Calculated properties

* Li$_{3}$(SO$_{4}$)Cl (P4/nmm): r2SCAN meta-GGA unit-cell volume (Z = 2) 200.2 Å³